First-principles data

Within r2SCAN meta-GGA, Al2Ru3Sc(010) surface (Cmmm, no. 65) (remark: on (010), next to Al, Ru and Sc) is found to have a r2SCAN dissociative adsorption energy of N2 (adjacent fragments) of -1.25 eV.